Calculated properties

| crystal | symmetry | system | functional | remark | result |
|---|---|---|---|---|---|
| AtH4Rb5 | C2/m | - | r²SCAN+rVV10 shifted to the HSE06 gap | - | refractive index at 589 nm (along b) 1.70; refractive index at 589 nm (nearly perpendicular to the bc plane) 1.71; refractive index at 589 nm (at 4° from c) 1.73 |
| Cl9Fe2K3 | P-3m1 | - | r²SCAN+U+rVV10 | - | field gradient Vzz (Fe) 2.50 ×10²¹ V/m²; field gradient's asymmetry (Fe) 0.00 |
| NaCuAl2O4 | R-3m | 2 + 2 superlattice | r²SCAN | - | formation energy -2.45 eV per atom |
| Cs3RuF6 | C2/m | - | r²SCAN | - | energy above hull 13 meV/atom; cohesive energy 3.97 eV/atom; density 4.73 g/cm³ |
| GeTi2 | Pnma | - | r²SCAN | - | resistivity times mean free path along worst axis 60.3 ×10⁻¹⁶ Ω m² |
| N2SeZr2 | Immm | - | r²SCAN | - | distance to the next valence band 0.01 eV |
| PdTiZr | P4/nmm | -1.6% (001) biaxial strain | PBEsol+DMFT | - | largest lasting moment of a d shell in the paramagnet 0.142 μB; largest instantaneous moment of a d shell 1.662 μB; mass enhancement of the quasiparticles 1.078 |
| SSb2Se2 | R-3m | orbitals: S Sb Se | r²SCAN+D4 | - | calculated excess of a free layer's least direct gap over its band gap 0.20 eV; depth of a free layer's highest filled level below the vacuum's 5.566 eV; step in the vacuum level across a free layer 0.00 eV; calculated excess of a free layer's band gap over the crystal's 0.60 eV; net moment of a free layer 0 μB per nm² |
| H6S2IBr | R3m | - | r²SCAN+D3(BJ) | doubtful: it relaxed to a cell whose proportions differ from the given one's by over 8% | formation energy -0.29 eV per atom |
| diamond-cubic Ge | Fd-3m | O–O complex (O_i–O_i) | r²SCAN | - | binding energy (positive if they attract) (O_i(0) + O_i(0) → O_i–O_i(0)) 0.52 eV |
| RbScSeTe | R3m | - | r²SCAN+rVV10 | - | density 4.63 g/cm³; energy above competing phases 16 meV/atom; cohesive energy 4.22 eV/atom |
| N2TaTi2W | P4mm | - | PET-MAD-S 1.6 (machine-learned potential) | - | lowest optical phonon at the zone centre (negative if imaginary) 79.45 cm⁻¹ |
| Ru2S3Se | P21 | - | r²SCAN + spin-orbit coupling | - | valence spin splitting 14 meV; valence spin splitting coefficient α 0.22 eV Å; conduction spin splitting 0.00 meV |
| Bi | Pnma | at 2 GPa | GGA-PBEsol | - | longest distance from Bi to its first shell of neighbours 3.237 Å; change in volume -5.592 % |
| CaMg2S3 | P-3m1 | - | PET-OMat-S+D3(BJ) (machine-learned potential) | - | elastic constant C44 55.41 GPa; Poisson's ratio (Hill average) 0.228; longitudinal speed of sound in a polycrystal 7.218 km/s; transverse speed of sound in a polycrystal 4.284 km/s; elastic Debye temperature 531.5 K |
| BaLaNiS3 | Cmcm | - | r²SCAN+rVV10 shifted to the HSE06 gap | - | calculated onset above band gap 0.24 eV; onset of direct absorption at 10 per μm 1.95 eV; direct absorption at 589 nm 13 per μm; efficiency of an ideal solar cell 0.5 μm thick by direct absorption 22.7 % |
| Ca5Ir19P12 | P-62m | - | r²SCAN | - | states at the Fermi level 0.34 per eV per atom |
| Al2SnGeSe3S | Cm | - | PET-MAD-S 1.6 (machine-learned potential) | - | bulk modulus 33 GPa |
| F6NbTl | Fm-3m | - | r²SCAN | - | volume 26.1 Å³ per atom |
| AuBaSn2 | C2/c | - | r²SCAN | - | colour CIELAB (L*) 78; colour CIELAB (a*) -1; colour CIELAB (b*) 1; colour CIELAB (C*) 2 |
| CaPt2ScZn2 | P-3m1 | - | r²SCAN | - | bulk modulus 81 GPa |
| Ca3In4Pd4 | Immm | - | r²SCAN | - | unscreened plasma energy of free electrons 4.39 eV; least unscreened plasma energy over polarisations 4.03 eV; lowest plasmon 10.97 eV; plasmonic quality −ε1/ε2 at 633 nm 0.76; sunlight absorbed by an opaque piece 34 %; daylight through a 10 nm film 36 % |
| CdCsP2Sb | C2/m | - | r²SCAN | - | volume 30.9 Å³ per atom |
| Se0.4Ge0.28Si0.24As0.08 glass | - | - | r²SCAN with HSE06's shift | a learned potential made the glass; this method failed a lab check: Tauc gap, between like materials | calculated Tauc gap 1.111 eV |